{"formula": "intermetallic Fe2Pt8Ag", "sg": "C2/m", "xc": "r²SCAN", "magnetisation [T]": 0.65, "spin polarisation at Fermi level [%]": -27}
{"formula": "PbCo3(CO3)4", "sg": "R32", "xc": "r2SCAN+U", "magnetisation [T]": 0.16}
{"formula": "ScZrF6 (scandium zirconium fluoride)", "sg": "Fm-3m", "xc": "r²SCAN", "magnetisation [T]": 0.083, "spin polarisation at Fermi level [%]": 100}
{"formula": "SrNiUS4", "sg": "P21/m", "xc": "r²SCAN", "magnetisation [T]": 0.092, "spin polarisation at Fermi level [%]": 76}
{"formula": "C8H12Cl6N4O2Re", "sg": "P2_1/c", "xc": "r2SCAN+rVV10", "magnetisation [T]": 0.086}
{"formula": "CuTi4C2S", "sg": "P-6m2", "xc": "r²SCAN", "magnetisation [T]": 0.099, "spin polarisation at Fermi level [%]": -17}
{"formula": "Cs3SrPu2O9 (cesium strontium plutonium oxide)", "sg": "Cm", "xc": "r2SCAN+U", "magnetisation [T]": 0.043}
{"formula": "α″-Fe8N", "xc": "r²SCAN", "magnetisation [T]": 2.43, "spin polarisation at Fermi level [%]": -39, "lab value": "saturation magnetisation 2.3 T (α'', 4.2 K)"}
{"formula": "Eu5Sn3S12", "sg": "Pmc21", "xc": "r²SCAN", "magnetisation [T]": 0.83, "spin polarisation at Fermi level [%]": 100}
{"formula": "Ac2VN3 (actinium vanadium nitride)", "sg": "C2/c", "xc": "r²SCAN", "magnetisation [T]": 0.084, "spin polarisation at Fermi level [%]": 10}
{"formula": "Ba7InB6O18", "sg": "R-3", "xc": "r²SCAN", "magnetisation [T]": 0.024, "spin polarisation at Fermi level [%]": -100}
{"formula": "K3Li2CdF9", "sg": "P-3m1", "xc": "r²SCAN", "magnetisation [T]": 0.12, "spin polarisation at Fermi level [%]": -100}
{"formula": "CeTcIrSi2 (cerium technetium iridium silicide)", "sg": "I-4m2", "xc": "r²SCAN", "magnetisation [T]": 0.14, "spin polarisation at Fermi level [%]": 28}
{"formula": "intermetallic HfZrCo2", "sg": "P4/mmm", "xc": "r²SCAN", "magnetisation [T]": 0.35, "spin polarisation at Fermi level [%]": 56}
{"formula": "intermetallic FeCo14Ga", "sg": "Cmmm", "xc": "r²SCAN", "magnetisation [T]": 1.90, "spin polarisation at Fermi level [%]": -68}
{"formula": "SrNiPu2N4 (strontium nickel plutonium nitride)", "sg": "Cmcm", "xc": "r²SCAN", "magnetisation [T]": 0.60, "spin polarisation at Fermi level [%]": 100}